DFT results

Tl2MnPuCl8 [P-1] / r²SCAN+U / other spins edge below the valence band top: 0.51 eV / other spins edge above the conduction band bottom: 1.18 eV
GdYV₂O₈ [I-4m2] / r2SCAN / other spins edge below the valence band top: 0.01 eV / other spins edge above the conduction band bottom: 0.06 eV
CrV₂O₆ [Pc] / r²SCAN+U / other spins edge below the valence band top: 1.03 eV / other spins edge above the conduction band bottom: 0.45 eV
TlCuGaF₆ [C2] / r²SCAN+U / other spins edge below the valence band top: 0.01 eV / other spins edge above the conduction band bottom: 2.43 eV